Within PET-OMat-S (machine-learned potential), MgLaSn (I4/mmm, tetragonal) is found to have a unit cell volume (Z = 4) of 348.6 Å³.
Within PET-OMat-S (machine-learned potential), TaMo (Pm-3m, cubic) is found to have a unit cell volume of 33.69 Å³ and a number of formula units Z of 1.
Within DFT (PBEsol), LiGaO2 (I41/amd, tetragonal) is found to have a unit cell volume (Z = 4) of 139.6 Å³.
Within PET-MAD-S 1.6 (machine-learned potential), PdHgIn4 (P4/mmm, tetragonal) is found to have a unit cell volume (6 atoms) of 143.8 Å³ and a volume per atom of 23.97 Å³.
FePt5 (C2/m, monoclinic) was studied in PET-OMat-S (machine-learned potential), where its unit cell volume (Z = 2) equals 181.8 Å³.
BaGa2As2 (P21/c) was studied in DFT (PBE), where its unit cell volume equals 537.2 Å³ and its number of formula units Z equals 4.
Within r2SCAN+rVV10, MgZnSb4 (F222, orthorhombic) is found to have a unit cell volume of 692.4 Å³ and a number of formula units Z of 4.
Cu2InAlS2Se2 (P1, triclinic) was studied in DFT (PBEsol), where its unit cell volume equals 167.6 Å³ and its number of atoms in the cell equals 8.
CuMnS2 (R-3m) was studied in SevenNet-0 (machine-learned potential) (remark: not the ground state), where its unit cell volume (hexagonal axes) equals 182.1 Å³ and its number of formula units Z equals 3.
Within r2SCAN+rVV10, K2Cr2USe6 (C2/m, monoclinic) is found to have a unit cell volume (Z = 2) of 588.1 Å³.
MgCd2STe2 (Immm) was studied in DFT (PBEsol), where its unit cell volume equals 291.1 Å³, its number of formula units Z equals 2 and its volume per atom equals 24.26 Å³.
Within HISS, CaPd2GeSi (P4/nmm) is found to have a unit cell volume (Z = 2) of 180.7 Å³.
InSiS3 (P-31m) was studied in HSE06+D3(BJ), where its unit cell volume equals 207.7 Å³, its number of atoms in the cell equals 10 and its volume per atom equals 20.77 Å³.
Ba4ScNbSe8 (C2/m, monoclinic) was studied in DFT (PBE), where its unit cell volume equals 871.1 Å³ and its number of atoms in the cell equals 28.
Within r2SCAN+rVV10, KAcSiS4 (P21/m, monoclinic) is found to have a unit cell volume of 368.5 Å³ and a number of atoms in the cell of 14.
Within SevenNet-0 (machine-learned potential), SrNiPdSi (P-6m2) is found to have a unit cell volume of 160.7 Å³ and a number of formula units Z of 2.
Within PBE+D3(BJ), Sr2Ga3Al5 (P2, monoclinic) is found to have a unit cell volume of 212.4 Å³, a number of formula units Z of 1 and a volume per atom of 21.24 Å³.
Ba2BiPO2Te3 (Cm, monoclinic) was studied in MACE-MPA-0 (machine-learned potential), where its unit cell volume (Z = 2) equals 563.0 Å³.
Zr3NbOs3Si2 (P-62m) was studied in r2SCAN meta-GGA, where its unit cell volume (Z = 1) equals 152.5 Å³.
Within DFT (PBEsol), Pd4InSn2Sb (Pmm2, orthorhombic) is found to have a unit cell volume (8 atoms) of 148.6 Å³.
Within SevenNet-l3i5 (machine-learned potential), Ga3NPAs (P3m1, trigonal) is found to have a unit cell volume of 222.8 Å³ and a number of atoms in the cell of 12.
Within HSE06 hybrid DFT, BaCuPS4 (I-4) is found to have a unit cell volume of 374.4 Å³ and a number of formula units Z of 2.
Sr2LuFeO6 (Fm-3m, cubic) was studied in MACE-MPA-0+D3(BJ) (machine-learned potential), where its unit cell volume (40 atoms) equals 519.3 Å³.
Within r2SCAN meta-GGA, Cr4Co11H15 (I4/m, tetragonal) is found to have a unit cell volume (Z = 2) of 396.6 Å³ and a volume per atom of 6.610 Å³.